Simulation summary

CoRu [Pmma] by DFT-r2SCAN -> shear modulus G 131 GPa, modulus of elasticity in tension 334 GPa, Poisson's ratio σ 0.28, density 11 g/cc, B 249 GPa, universal elastic anisotropy index 0.21
D023 Pd3In, +2% strain along the [001] axis, no transverse cell relaxation by DFT-r2SCAN -> average nearest-neighbor distance 2.818 Å, minimum first-shell coordination distance d_min of In 2.824 Å, longest In bond length in the first coordination shell 2.890 Å